First-principles data

Ti2SrBaN4 (P4mm, #99) by r²SCAN + SOC (remark: The undoped crystal's own electrons and holes change the coefficient by 10 μV/K or more up to 10¹⁸ per cm³ at 900 K, and the second set's often at heavier doping and lower temperature too. Those values hang on the gap, and on giving electrons and holes the same relaxation time. r2SCAN usually makes a gap too narrow. HSE06 gives these bands a gap of 1.83 eV) -> intrinsic carrier concentration at 600 K 4.4e+15 cm⁻³, intrinsic carrier concentration at 900 K 2.6e+17 cm⁻³
HoP (Fm-3m) by r²SCAN + SOC (remark: The undoped crystal's own electrons and holes change the coefficient by 10 μV/K or more up to 10²⁰ per cm³ at 300 K, up to 10²¹ at 600 K and up to 10²¹ at 900 K, and the second set's often at heavier doping and lower temperature too. Those values, of which some even have their sign reversed, hang on the overlap, and on giving electrons and holes the same relaxation time. r2SCAN can close a real gap. In the DFT code and without spin-orbit coupling, HSE06 gives these bands no gap) -> intrinsic carrier concentration at 300 K 3.2e+20 cm⁻³, intrinsic carrier concentration at 600 K 3.4e+20 cm⁻³, intrinsic carrier concentration at 900 K 3.7e+20 cm⁻³
CrBa3O6 (Cmc21, #36) by HSE06 + SOC (remark: The electrons are so heavy that they may hop rather than move in bands, which the calculation assumes) -> intrinsic carrier concentration at 900 K 1.7e+16 cm⁻³
Sn2Ca6NF (Fm-3m, #225) by r²SCAN + SOC (remark: The undoped crystal's own electrons and holes change the coefficient by 10 μV/K or more up to 10¹⁸ per cm³ at 600 K and up to 10¹⁹ at 900 K, and the second set's often at heavier doping and lower temperature too. Those values hang on the gap, and on giving electrons and holes the same relaxation time. r2SCAN usually makes a gap too narrow. HSE06 gives these bands a gap of 0.51 eV) -> intrinsic carrier concentration at 300 K 2.1e+16 cm⁻³, intrinsic carrier concentration at 600 K 1e+18 cm⁻³, intrinsic carrier concentration at 900 K 5.4e+18 cm⁻³
AgCu2PSe4 (I-42m) by HSE06 + SOC -> intrinsic carrier concentration at 600 K 1.1e+14 cm⁻³, intrinsic carrier concentration at 900 K 2e+16 cm⁻³
HfSe2 (R-3m, #166) by r²SCAN + SOC (remark: The undoped crystal's own electrons and holes change the coefficient by 10 μV/K or more up to 10¹⁸ per cm³ at 600 K and up to 10¹⁹ at 900 K, and the second set's often at heavier doping and lower temperature too. Those values hang on the gap, and on giving electrons and holes the same relaxation time. r2SCAN usually makes a gap too narrow. HSE06 gives these bands a gap of 0.83 eV) -> intrinsic carrier concentration at 300 K 6.7e+14 cm⁻³, intrinsic carrier concentration at 600 K 3.8e+17 cm⁻³, intrinsic carrier concentration at 900 K 4.4e+18 cm⁻³
PtBaSi (P213, #198) by HSE06 + SOC -> intrinsic carrier concentration at 300 K 9.8e+20 cm⁻³, intrinsic carrier concentration at 600 K 1e+21 cm⁻³, intrinsic carrier concentration at 900 K 1e+21 cm⁻³
B2 RuTi (Pm-3m, #221) by r²SCAN + SOC (remark: The undoped crystal's own electrons and holes change the coefficient by 10 μV/K or more up to 10²¹ per cm³ at 300 K, up to 10²¹ at 600 K and up to 10²¹ at 900 K, and the second set's often at heavier doping and lower temperature too. Those values hang on the overlap, and on giving electrons and holes the same relaxation time. HSE06 gives these bands no gap) -> intrinsic carrier concentration at 300 K 3.6e+21 cm⁻³, intrinsic carrier concentration at 600 K 3.6e+21 cm⁻³, intrinsic carrier concentration at 900 K 3.7e+21 cm⁻³
AsTeSe3 (P21/m, #11) by r²SCAN + SOC (remark: The undoped crystal's own electrons and holes change the coefficient by 10 μV/K or more up to 10²¹ per cm³ at 300 K, up to 10²¹ at 600 K and up to 10²¹ at 900 K, and the second set's often at heavier doping and lower temperature too. Those values, of which some even have their sign reversed, hang on the overlap, and on giving electrons and holes the same relaxation time. r2SCAN can close a real gap. HSE06 gives these bands no gap) -> intrinsic carrier concentration at 300 K 1.3e+21 cm⁻³, intrinsic carrier concentration at 600 K 1.3e+21 cm⁻³, intrinsic carrier concentration at 900 K 1.4e+21 cm⁻³
AlMnSi (I4mm, #107) by r²SCAN + SOC (remark: The undoped crystal's own electrons and holes change the coefficient by 10 μV/K or more up to 10¹⁸ per cm³ at 600 K and up to 10¹⁹ at 900 K, and the second set's often at heavier doping and lower temperature too. Those values, of which some even have their sign reversed, hang on the gap, and on giving electrons and holes the same relaxation time. HSE06 gives these bands a gap of 2.00 eV) -> intrinsic carrier concentration at 600 K 1.3e+17 cm⁻³, intrinsic carrier concentration at 900 K 4.5e+18 cm⁻³
PbFCl-type NdSF by r²SCAN + SOC -> intrinsic carrier concentration at 900 K 3.8e+15 cm⁻³
SnI2 (C2/m, #12) by r²SCAN + SOC -> intrinsic carrier concentration at 900 K 3.1e+15 cm⁻³
trigonal TmH3 by r²SCAN + SOC (remark: The undoped crystal's own electrons and holes change the coefficient by 10 μV/K or more up to 10¹⁹ per cm³ at 300 K, up to 10²⁰ at 600 K and up to 10²⁰ at 900 K, and the second set's often at heavier doping and lower temperature too. Those values hang on the gap, and on giving electrons and holes the same relaxation time. r2SCAN can close a real gap. In the DFT code and without spin-orbit coupling, HSE06 gives these bands a gap of 0.12 eV) -> intrinsic carrier concentration at 300 K 1.6e+19 cm⁻³, intrinsic carrier concentration at 600 K 3.1e+19 cm⁻³, intrinsic carrier concentration at 900 K 4.8e+19 cm⁻³
monoclinic PdSe2 by r²SCAN + SOC (remark: The undoped crystal's own electrons and holes change the coefficient by 10 μV/K or more up to 10¹⁹ per cm³ at 300 K, up to 10²⁰ at 600 K and up to 10²¹ at 900 K, and the second set's often at heavier doping and lower temperature too. Those values, of which some even have their sign reversed, hang on the gap, and on giving electrons and holes the same relaxation time. r2SCAN usually makes a gap too narrow. HSE06 gives these bands a gap of 0.71 eV) -> intrinsic carrier concentration at 300 K 2.6e+18 cm⁻³, intrinsic carrier concentration at 600 K 3.5e+19 cm⁻³, intrinsic carrier concentration at 900 K 1.1e+20 cm⁻³
ZrGeTe3Se (Cmc21) by HSE06 + SOC -> intrinsic carrier concentration at 600 K 1.6e+16 cm⁻³, intrinsic carrier concentration at 900 K 5.3e+17 cm⁻³
MgSrBaAs2 (Cmc21, #36) by HSE06 + SOC -> intrinsic carrier concentration at 900 K 6.9e+15 cm⁻³